Calculated properties

BiSb3O4Br4 in Amm2 by r2SCAN+D4 → magnetic moment per atom 0.0 μ_B/atom
LaAu2Al3 in P6/mmm by GGA-PBE → magnetic moment per atom 0.0 μ_B/atom